Q: What does r2SCAN+rVV10 give for NiAs$_{2}$S$_{4}$ (P2$_{1}$/c, monoclinic)?
A: The cell volume V (Z = 2) is 281.3 Å³.

Task: estimate the HISS result for Ta$_{3}$MoO$_{8}$ (I4/mmm, tetragonal).
Answer: cell volume V (Z = 2) 242.0 Å³ and volume per atom 10.08 Å³

Task: estimate the DFT (PBEsol) result for ordered MgSn$_{0.75}$Ge$_{0.25}$P$_{2}$ (P1, triclinic).
Answer: cell volume V 385.9 Å³ and number of atoms in the cell 16

Task: estimate the r2SCAN meta-GGA result for ZrVTi$_{2}$Si$_{4}$ (Pmm2, orthorhombic).
Answer: cell volume V 123.2 Å³, number of formula units Z 1 and volume per atom 15.40 Å³